PBE gives Al2 Si2 Y1 in P-3m1 a unit cell volume of 100.6 Å³, a number of atoms in the cell of 5 and a volume per atom of 20.12 Å³. r²SCAN gives Cu2 Mg1 Zr1 in Fm-3m a unit cell volume (16 atoms) of 255.7 Å³.